{"formula": "Co3Ca2Ge2", "sg": "Pmma, No. 51", "xc": "PBE", "calculated E_CBM − E_VBM over the mesh k-points only (may exceed the true Eg, taken as 0 if below 0.1 eV) [eV]": 0.00}